Task: estimate the Stillinger-Weber (force field) result for Cd3Zn2Se3Te2 in Cm.
Answer: cell volume V (20 atoms) 558.2 Å³